r2SCAN meta-GGA run on RhInSn (F-43m) finished: unit cell volume (Z = 4) = 252.1 Å³, volume per atom = 21.01 Å³
r²SCAN+D3(BJ) run on Nb3SnS7Se (P3m1) finished: unit cell volume = 247.3 Å³, number of formula units Z = 1
DFT (PBEsol) run on MgHg2S3 (Cc) finished: unit cell volume (24 atoms) = 584.2 Å³
r2SCAN meta-GGA run on CaWMoO7 (P1) finished: unit cell volume = 264.8 Å³, number of formula units Z = 2